Computed values

Pt3S2Se4 (space group C2/m); PBE+D3(BJ); unit cell volume: 342.0 Å³; number of atoms in the cell: 18; volume per atom: 19.00 Å³
InB3P2As2 (space group Cm); DFT-HSE06; unit cell volume: 249.6 Å³; number of atoms in the cell: 16
tetragonal intermetallic Hf$_{3}$ZrAg$_{2}$ (space group P4mm); DFT-r2SCAN; unit cell volume: 124.0 Å³; number of atoms in the cell: 6; volume per atom: 20.67 Å³
HfTi3O8 (space group Immm); MACE-MPA-0 (machine-learned potential); unit cell volume: 268.4 Å³; number of formula units Z: 2; volume per atom: 11.18 Å³